Calculated properties

* La2Fe2Sn2C in C2/m: DFT (r2SCAN) Neel temperature 314 K, mean field temperature 1040 K, Curie Weiss temperature -1180 K, magnon bandwidth 285 meV, fastest magnon speed 100 km/s, slowest magnon speed 53 km/s
* LiGa(NH2)4 in P21/c: r²SCAN+rVV10 volume 8.3 Å³ per atom
* crystalline Ir$_3$Nb/ZrO$_2$, with 7 interfacial O atoms per nm²: r²SCAN with HSE06 band edges (remark: a learned potential made the glass; doubtful) hole barrier 2.597 eV
* Ba3CaTc2N6 in P-3m1: DFT (r2SCAN) distance to the next valence band 0.63 eV
* HfMnPd$_{14}$ in No. 123: DFT (r2SCAN) net moment 0.35 μB per atom
* Al$_2$GeO$_4$(OH)$_2$ in No. 15: DFT (r2SCAN) bulk modulus 129 GPa
* La2Pd4In5 in Fmmm: DFT (r2SCAN) mean Bader basin volume (La) 24.4 Å³, mean Bader basin volume (Pd) 23.0 Å³, mean Bader basin volume (In) 22.1 Å³
* Pt3Bi2Te2 in C2/m: DFT (r2SCAN) states at the Fermi level per eV per atom of its element (Pt 5d) 0.39, states at the Fermi level per eV per atom of its element (Bi 6s) 0.060, states at the Fermi level per eV per atom of its element (Bi 6p) 0.45, states at the Fermi level per eV per atom of its element (Te 5s) 0.043, states at the Fermi level per eV per atom of its element (Te 5p) 0.54
* Zr2Au6In in C2/m: DFT (r2SCAN) electrons per atom (filled shells, In 5p) 2.6, band centre from the Fermi level (filled shells, In 5p) -4.17 eV
* Ti3B2 in P4/mbm: DFT (r2SCAN) rms displacement along one axis at 0 K (Ti) 0.039 Å, rms displacement along one axis at 0 K (B) 0.058 Å
* Cd$_2$AsCl in No. 51: hybrid DFT (HSE06) computed least direct gap 1.87 eV, computed band gap with spin-orbit coupling 1.67 eV
* Ba3InP3 in Pnma, (100) surface, ending in P over Ba: r²SCAN+rVV10 tensile surface stress averaged over directions 0.5 N/m